First-principles data

Cs3CoFeO5 [#6], transition: Curie / r2SCAN+U fit to orders, mean field / mean-field Curie temperature by the fit to orders 1486 K
ferroferric oxide [#74], transition: Curie / r2SCAN+U fit to orders / mean-field Curie temperature by the fit to orders 873 K